Computed values

Task: estimate the HSE06 result for Be₃Zn₂Se₂Te₃ [R3m].
Answer: unit cell volume (hexagonal axes) 682.1 Å³, number of atoms in the cell 30 and volume per atom 22.74 Å³

Task: estimate the PBEsol result for CaCu5-type LaNi₅ [P6/mmm].
Answer: unit-cell volume 81.96 Å³ and number of atoms in the cell 6